With r2SCAN+rVV10, we obtain for amorphous Si35N33H21C11 at 2.658 g/cm³ (remark: a learned potential made the glass) a system pressure of -1.6 GPa.
With r2SCAN+rVV10, we obtain for amorphous Si90H10 at 2.313 g/cm³ (remark: a learned potential made the glass) a system pressure of 2.7 GPa.